DFT results

Q: What does r2SCAN meta-GGA give for V3MnRe2Co3Pt3 [P-1] (remark: doubtful)?
A: The unit cell volume is 160.5 Å³ and the number of formula units Z is 1.

Task: estimate the r2SCAN meta-GGA result for GaK₃H₂F₄ [C2/m].
Answer: unit cell volume 315.9 Å³ and number of atoms in the cell 20

Q: What does rev-vdW-DF2 give for ZrSn₂S₅Se [P3m1]?
A: The cell volume V is 210.1 Å³, the number of formula units Z is 1 and the volume per atom is 23.35 Å³.

Task: estimate the MACE-MPA-0 (machine-learned potential) result for Ruddlesden-Popper Zr₃Ba₄S₁₀ [I4/mmm].
Answer: unit cell volume 908.7 Å³ and number of formula units Z 2

Q: What does r2SCAN meta-GGA give for ZnMg₂O₃ [Immm]?
A: The unit cell volume is 125.7 Å³, the number of formula units Z is 2 and the volume per atom is 10.48 Å³.

Task: estimate the HSE12s result for GaIn₃N₂As₂ [Cm].
Answer: unit cell volume 313.6 Å³ and number of formula units Z 2

Task: estimate the PBE+D3(BJ) result for TiSSe [P3̄m1].
Answer: unit cell volume (Z = 2) 115.0 Å³

Q: What does DFT-LDA give for AlGaTe2 [P4/mmm]?
A: The cell volume (4 atoms) is 96.00 Å³ and the volume per atom is 24.00 Å³.

Q: What does r²SCAN+U+rVV10 give for Cs3TlV2Br9 [C2/m]?
A: The unit cell volume (Z = 2) is 1008 Å³.

Task: estimate the r2SCAN meta-GGA result for SnZnLu [P6₃/mmc].
Answer: unit cell volume 263.5 Å³ and number of atoms in the cell 12

Task: estimate the DFT (PBEsol) result for half-Heusler RuVSb [F4̄3m].
Answer: unit cell volume (12 atoms) 213.1 Å³ and volume per atom 17.76 Å³

Q: What does DFT (PBEsol) give for InAgLaAl [F4̄3m]?
A: The cell volume (16 atoms) is 364.9 Å³.

Q: What does r²SCAN0 give for KBF₄ [I4₁/a]?
A: The conventional cell volume is 317.3 Å³ and the number of atoms in the cell is 24.

Q: What does r2SCAN meta-GGA give for FeAs₃ [P2₁/c]?
A: The volume of the unit cell is 547.5 Å³, the number of formula units Z is 8 and the volume per atom is 17.11 Å³.

Q: What does r²SCAN+rVV10 give for NaCuCO₇S [P2₁]?
A: The unit cell volume is 295.0 Å³, the number of atoms in the cell is 22 and the volume per atom is 13.41 Å³.

Task: estimate the AM05 result for NaKSeO₄ [P3̄m1].
Answer: cell volume V (Z = 2) 222.0 Å³ and volume per atom 15.86 Å³

Q: What does vdW-DF3-opt1 give for AuVTi₂ [P4₂/mmc]?
A: The unit cell volume (Z = 2) is 122.6 Å³.

Q: What does MACE-MPA-0 (machine-learned potential) give for LiRhNiBi [F-43m]?
A: The conventional cell volume is 249.8 Å³ and the number of atoms in the cell is 16.

Task: estimate the r2SCAN meta-GGA result for Sc5Pd4Pt5ZnSn4 [R3m].
Answer: cell volume (hexagonal axes, Z = 3) 1020 Å³

Q: What does HISS give for AlNaO₂ [I4̄2d]?
A: The unit cell volume (Z = 4) is 193.0 Å³.

Task: estimate the DFT-LDA result for RbSnH2 [C2].
Answer: volume of the conventional unit cell (16 atoms) 409.5 Å³ and volume per atom 25.59 Å³

Task: estimate the DFT (PBEsol) result for HfZr2Ni4Ge2Si2 [Immm].
Answer: cell volume 312.7 Å³, number of formula units Z 2 and volume per atom 14.22 Å³

Q: What does rVV10+SOC give for ZnPb₂S₃ [Immm]?
A: The volume of the conventional unit cell is 286.7 Å³ and the number of formula units Z is 2.

Task: estimate the DFT-LDA result for MgZnO2 [P4/mmm].
Answer: conventional cell volume (4 atoms) 36.95 Å³

Q: What does vdW-DF-cx give for 2H graphite (C)?
A: The volume of the conventional unit cell is 34.19 Å³ and the number of atoms in the cell is 4.

Task: estimate the DFT (PBEsol) result for chalcopyrite GaCuTe₂ [I4̄2d].
Answer: cell volume (Z = 4) 428.8 Å³

Q: What does PET-OMat-S (machine-learned potential) give for TiCoPr₂O₆ [Fm3̄m]?
A: The unit cell volume (Z = 4) is 479.2 Å³.

Q: What does DFT (PBEsol) give for Mg3P2 [P-3m1]?
A: The cell volume V is 96.03 Å³ and the number of formula units Z is 1.

Q: What does HSE06 hybrid DFT give for Al₂CoPt₂MnTi₂ [P4̄m2] (remark: doubtful)?
A: The volume of the unit cell is 110.3 Å³ and the number of atoms in the cell is 8.

Task: estimate the r2SCAN meta-GGA result for TiHfMg₂O₆ [R3].
Answer: volume of the conventional unit cell (hexagonal axes) 641.8 Å³ and number of formula units Z 6

Q: What does r2SCAN meta-GGA give for TaAg₃S₂Te₂ [C2]?
A: The conventional cell volume is 440.1 Å³ and the number of formula units Z is 2.

Q: What does r²SCAN+rVV10 give for TlKTe₂ [R3̄m]?
A: The conventional cell volume (hexagonal axes) is 420.5 Å³ and the number of atoms in the cell is 12.